Calculated properties

Calculations on a Vac_O-Al_Zr pair in ordered Hf0.5Zr0.5O2 in Pc, monoclinic (an ordered alloy) with DFT-r2SCAN yield a transition level ε(2+/+) measured from the VBM of 0.14 eV, a transition level ε(+/0) measured from the VBM of 3.21 eV, a transition level ε(0/-) measured from the VBM of 3.61 eV and a transition level ε(-/3-) measured from the VBM of 4.74 eV.
With r2SCAN+rVV10 with HSE06 band edges, we obtain for interstitial H in La3ZnGaSe7 in P63 (remark: further charges may be stable) a transition level ε(+/-) measured from the VBM of 0.99 eV and a transition level ε(+/-) measured down from the CBM of 1.46 eV.
Calculations on Si on O's site in amorphous InGaZnO4 (mean over sites) with DFT-HSE06 (remark: this method failed its lab check; a learned potential made the glass; only 2 of 6 sites gave a value) yield a transition level ε(+/0) measured from the VBM of 2.74 eV.
Calculations on H_i in α-AgI3O8 with DFT-HSE06 yield a transition level ε(+/-) measured from the VBM of 2.08 eV and a transition level ε(+/-) measured down from the CBM of 1.65 eV.
Calculations on N on Se's site in Ba2YAlSe5 in P-1 (site 2i at 0.21 0.41 0.93) with DFT-HSE06 yield a transition level ε(+/-) measured from the VBM of 0.86 eV and a transition level ε(+/-) measured down from the CBM of 1.67 eV.
With r2SCAN+rVV10 with HSE06 band edges, we obtain for F_S in ScBiS3 in P21/m, monoclinic (site 2e at 0.52 0.25 0.36) a transition level ε(+/0) measured from the VBM of 1.80 eV and a transition level ε(+/0) measured down from the CBM of 0.01 eV.
Calculations on Y_Cu in CuY3GeS7 in P63, hexagonal with r2SCAN with HSE06 band edges (remark: further charges may be stable) yield a transition level ε(2+/0) measured from the VBM of 2.24 eV and a transition level ε(2+/0) measured down from the CBM of 0.62 eV.
With DFT-HSE06, we obtain for Si_In in c-In2O3 (site 8a at 0 0 0) (remark: further charges may be stable) a transition level ε(+/0) measured from the VBM of 2.57 eV and a transition level ε(+/0) measured down from the CBM of 0.03 eV.
With r2SCAN with HSE06 band edges, we obtain for Vac_B in Sr2Sc2B4O11 in P-1, triclinic (site 2i at 0.15 0.84 0.9) a transition level ε(-/3-) measured from the VBM of 2.80 eV and a transition level ε(-/3-) measured down from the CBM of 3.66 eV.
With DFT-HSE06, we obtain for Ag_i in a-ZrO (atomic ratio Zr:O = 33.3:66.7) (mean over sites) (remark: this method failed its lab check; a learned potential made the glass) a transition level ε(0/-) measured from the VBM of 4.03 eV, a transition level ε(0/-) measured down from the CBM of 1.18 eV, a transition level ε(+/-) measured from the VBM of 4.17 eV and a transition level ε(+/-) measured down from the CBM of 1.04 eV.
With DFT-HSE06, we obtain for a Mg_Hf-La_Hf pair in HfO2 in Pca21, orthorhombic (remark: the host may rearrange around La_Hf–Mg_Hf(+1)) a transition level ε(+/0) measured from the VBM of 0.60 eV and a transition level ε(+/0) measured down from the CBM of 5.49 eV.
With DFT-HSE06, we obtain for F_O in Hf2Y2O5Se2 in I4/mmm, tetragonal (site 8g at 0 0.5 0.1) a transition level ε(+/-) measured from the VBM of 2.49 eV and a transition level ε(+/-) measured down from the CBM of 0.61 eV.
With r2SCAN+rVV10 with HSE06 band edges, we obtain for Mn_Ca in Ca8SrAs6 in R-3, rhombohedral (site 18f at 0.0 0.34 0.78) (remark: further charges may be stable) a transition level ε(0/-) measured from the VBM of 2.00 eV and a transition level ε(0/-) measured down from the CBM of 0.04 eV.
Calculations on P_S in 2H-MoS2 with r2SCAN+rVV10 with HSE06 band edges (remark: The perfect crystal gains by a distortion that a defect or a carrier set off in another calculation, so it is probably unstable at 0 K, and these numbers are for the undistorted form) yield a transition level ε(0/-) measured from the VBM of 0.09 eV and a transition level ε(0/-) measured down from the CBM of 1.35 eV.
With DD-RSH-CAM, we obtain for Vac_H in C4H2Cl2N4O2 in C2/c, monoclinic (site 8f at 0.1 0.07 0.01) a transition level ε(+/0) measured from the VBM of 2.64 eV, a transition level ε(+/0) measured down from the CBM of 2.59 eV, a transition level ε(0/-) measured from the VBM of 3.33 eV and a transition level ε(0/-) measured down from the CBM of 1.90 eV.
Calculations on Sb_Te in MgGeTeO6 in P-31c, trigonal with r2SCAN with HSE06 band edges (remark: further charges may be stable) yield a transition level ε(0/-) measured from the VBM of 1.72 eV and a transition level ε(0/-) measured down from the CBM of 3.01 eV.
Calculations on B on C's site in 4H-SiC in P63mc with DFT-r2SCAN yield a transition level ε(+/0) measured from the VBM of -0.10 eV and a transition level ε(0/-) measured from the VBM of 0.34 eV. As measured, SiC (4H, P63mc) has a defect level above the valence band of 0.35 eV (for B, acceptor, shallow level).
With DFT-r2SCAN, we obtain for La_Si in a-Si3N4 (mean over sites) (remark: the same calculation in HSE06 failed its lab check in oxides; a learned potential made the glass) a transition level ε(0/-) measured from the VBM of 0.32 eV.
Calculations on N_S in BeHgS2 in I-42d, tetragonal with r2SCAN with HSE06 band edges yield a transition level ε(+/-) measured from the VBM of 0.61 eV and a transition level ε(+/-) measured down from the CBM of 1.89 eV.
With DFT-r2SCAN, we obtain for Co_Ta in a-TaO (atomic ratio Ta:O = 28.6:71.4) (mean over sites) (remark: the same calculation in HSE06 failed its lab check; a learned potential made the glass) a transition level ε(0/-) measured from the VBM of 0.83 eV, a transition level ε(-/2-) measured from the VBM of 1.25 eV, a transition level ε(2-/3-) measured from the VBM of 2.20 eV, a transition level ε(3-/4-) measured from the VBM of 4.00 eV and a transition level ε(0/2-) measured from the VBM of 1.04 eV.
With DFT-HSE06, we obtain for Al on Mg's site in MgGa4O7 in C2/c a transition level ε(+/0) measured from the VBM of 4.47 eV and a transition level ε(+/0) measured down from the CBM of 0.04 eV.
With r2SCAN+rVV10 with HSE06 band edges, we obtain for Vac_Cu in MoCu2Se4 in P-42m, tetragonal a transition level ε(0/-) measured from the VBM of 0.14 eV and a transition level ε(0/-) measured down from the CBM of 1.21 eV.
Calculations on F on O's site in CaMg3(CO3)4 in R32 (site 9e at 0.86 0 0.5) with DFT-HSE06 yield a transition level ε(+/0) measured from the VBM of 4.09 eV, a transition level ε(+/0) measured down from the CBM of 2.95 eV, a transition level ε(0/-) measured from the VBM of 4.35 eV and a transition level ε(0/-) measured down from the CBM of 2.68 eV.
Calculations on Cr on Li's site in Li2GeO3 in Cmc21 with DD-RSH-CAM yield a transition level ε(3+/2+) measured from the VBM of 0.66 eV, a transition level ε(3+/2+) measured down from the CBM of 7.43 eV, a transition level ε(2+/+) measured from the VBM of 3.71 eV and a transition level ε(2+/+) measured down from the CBM of 4.39 eV.
Calculations on Vac_Se in AlMg2AgSe4 in I-42m, tetragonal with DFT-HSE06 yield a transition level ε(2+/0) measured from the VBM of 1.16 eV, a transition level ε(2+/0) measured down from the CBM of 1.75 eV, a transition level ε(0/-) measured from the VBM of 2.86 eV and a transition level ε(0/-) measured down from the CBM of 0.05 eV.
Calculations on Ta_i in rhombohedral YOF with r2SCAN with HSE06 band edges (remark: further charges may be stable) yield a transition level ε(5+/3+) measured from the VBM of 2.40 eV, a transition level ε(5+/3+) measured down from the CBM of 4.24 eV, a transition level ε(3+/2+) measured from the VBM of 3.56 eV, a transition level ε(3+/2+) measured down from the CBM of 3.08 eV, a transition level ε(2+/+) measured from the VBM of 3.90 eV and a transition level ε(2+/+) measured down from the CBM of 2.74 eV.
With r2SCAN with HSE06 band edges, we obtain for Mg_Sc in Sc2S3 in P-1, triclinic (site 2i at 0.33 0.75 0.75) a transition level ε(0/-) measured from the VBM of 0.02 eV and a transition level ε(0/-) measured down from the CBM of 2.21 eV.
Calculations on Zr_Ge in Zr3GeO8 in I-42m, tetragonal with r2SCAN with HSE06 band edges (remark: further charges may be stable) yield a transition level ε(2+/0) measured from the VBM of 0.63 eV and a transition level ε(2+/0) measured down from the CBM of 5.09 eV.
With DFT-HSE06, we obtain for Si on N's site in Be2PN3 in Cmc21 (site 4a at 0 0.35 0.86) (remark: further charges may be stable) a transition level ε(3+/+) measured from the VBM of 2.28 eV, a transition level ε(3+/+) measured down from the CBM of 4.05 eV, a transition level ε(+/0) measured from the VBM of 2.34 eV, a transition level ε(+/0) measured down from the CBM of 3.99 eV, a transition level ε(0/-) measured from the VBM of 3.60 eV and a transition level ε(0/-) measured down from the CBM of 2.73 eV.
With r2SCAN with HSE06 band edges, we obtain for C_O in 2H-ScCuO2 (remark: further charges may be stable) a transition level ε(0/-) measured from the VBM of 1.75 eV, a transition level ε(0/-) measured down from the CBM of 1.92 eV, a transition level ε(-/2-) measured from the VBM of 2.34 eV and a transition level ε(-/2-) measured down from the CBM of 1.33 eV.
With DFT-HSE06, we obtain for Ho on Sr's site in SrMg3TiN4 in I41/a (remark: further charges may be stable; 4f levels left out) a transition level ε(+/0) measured from the VBM of 3.23 eV, a transition level ε(+/0) measured down from the CBM of 0.37 eV, a transition level ε(0/-) measured from the VBM of 3.37 eV and a transition level ε(0/-) measured down from the CBM of 0.22 eV.
Calculations on N_In in ordered In0.125Al0.875N in Cm, monoclinic with DFT-HSE06 yield a transition level ε(2+/+) measured from the VBM of 1.28 eV, a transition level ε(2+/+) measured down from the CBM of 3.27 eV, a transition level ε(+/0) measured from the VBM of 2.32 eV and a transition level ε(+/0) measured down from the CBM of 2.22 eV.